Calculations on a neutral V_{Pd} center in NbPd3 (P6_3/mmc, no. 194) with r2SCAN with the RPA's correction yield a RPA-corrected palladium vacancy formation energy of 2.52 eV.